First-principles data

We ran r2SCAN on a N substitutional on O (next to 1 Hf, 2 La and 1 Sr) in rhombohedral strontium lanthanum hafnium oxide SrLa<sub>2</sub>HfO<sub>6</sub> [R3] (1 out of 18) and found that its total spin moment per cell is 1 Bohr magnetons and its largest on-site spin moment is 0.721 Bohr magnetons.
When NaAuF6 [R-3] is calculated with r2SCAN, the energy above hull (E<sub>hull</sub>) is 0.0 meV per atom, the cohesive energy per atom is 2.85 eV per atom, the density is 4.86 g/cm3 and the SOC-corrected formation energy is -1.664 eV per atom.
We ran PBEsol on monoclinic GaLi<sub>2</sub>Mg<sub>2</sub>O<sub>6</sub>Tl [C2] (ε<sub>biax</sub> = +0.75% in the (001) plane) and found that its lowest ω<sub>opt</sub>(Γ) (< 0 if imaginary) is 124.0 cm⁻¹, its average ε<sub>∞</sub> is 4.488 and its orientationally averaged refractive index in the long-wavelength limit is 2.118.
When orthorhombic Ba-Pt-Cu-Al compound Ba<sub>2</sub>PtCuAl<sub>4</sub> [Amm2] is calculated with r2SCAN, the cell volume per atom is 24.1 Å^3/atom.
When a Sn substitutional on vanadium in hexagonal AsNV<sub>2</sub> [P6<sub>3</sub>/mmc] (1 out of 16) is calculated with r2SCAN, the lattice parameter a is 3.123 Å, the cell length c is 11.54 Å, the avg. dopant–NN distance (3 neighbors) is 2.390 Å and the relative variation of the volume per atom is 4.805 %.
We ran r2SCAN on Mn2Ta2O7 [C2/m] (remark: not the ground state) and found that its net magnetic moment μ is 0.91 μB per atom.
When hexagonal Sr-Cu-Ga compound Sr<sub>2</sub>CuGa<sub>3</sub> [P6/mmm] is calculated with r2SCAN, the cell volume per atom is 25.0 Å^3/atom.
When TaGe2 [P6222] is calculated with vdW-DF-C09, the mean density of states in a window of roughly ±0.2 eV centred on E<sub>F</sub> is 0.366 states/eV per atom.
When the (010) surface of orthorhombic lanthanum fluoride LaF<sub>3</sub> [Pmmn] (a half-occupied layer of F termination above LaF) is calculated with r2SCAN, the perpendicular relaxation of the outermost fluorine atoms away from the slab's central plane is -0.13 Å.
When Cs2Pm2US6 [C2/m] is calculated with r2SCAN+rVV10, the magnitude of the U spin magnetic moment with spin-orbit coupling, excluding 4f moments is 1.80 Bohr magnetons.
When the (111) surface of CrVO4-type InO<sub>4</sub>P (a half-occupied layer of In termination above O) is calculated with r2SCAN, the energy of occupied surface states above the valence band maximum is 1.43 eV and the direction-averaged surface stress (tensile positive) is -0.7 N/m.
When tetragonal GaIn<sub>2</sub>P<sub>2</sub>Sb [I-4m2] (external pressure of 0.5 GPa) is calculated with r2SCAN, the lowest ω<sub>opt</sub>(Γ) (< 0 if imaginary) is 43.04 cm⁻¹, the lattice thermal conductivity at 300 K, averaged over x, y and z is 12.14 W/(m·K), the basal-plane (⊥ c) lattice thermal conductivity at T = 300 K is 14.21 W/(m·K) and the average lattice thermal conductivity of the isotopically pure crystal at 300 K is 12.25 W/(m·K).
We ran r2SCAN on Rh4Zn3Al [P4/mmm] and found that its K<sub>0</sub> is 202 GPa.
We ran r2SCAN+U on trigonal yttrium chromium iridium oxide YCrIrO<sub>6</sub> [P-31c] (absolute temperature 600 K) and found that its median MFP of heat-carrying phonons is 16 nm, its median group speed of heat-conducting phonon modes is 2.7 km/s and its median relaxation time of heat-carrying phonons is 5.6 ps.
We ran r2SCAN+rVV10 on orthorhombic strontium yttrium silver selenide SrYAgSe<sub>3</sub> [Cmcm] (remark: doubtful: it includes the strain energy of another functional's geometry) and found that its formation energy from the elements is -1.76 eV per atom.
When monoclinic F<sub>2</sub>FeO<sub>2</sub>Sb [C2/c] (absolute temperature 600 K) is calculated with r2SCAN+U, the κ<sub>L</sub> along a in a single 100 nm grain is 3.4 W/(m·K), the lattice contribution to the thermal conductivity along b within one grain of size 100 nm is 1.9 W/(m·K) and the c-axis lattice thermal conductivity of a single 100 nm grain is 2.8 W/(m·K).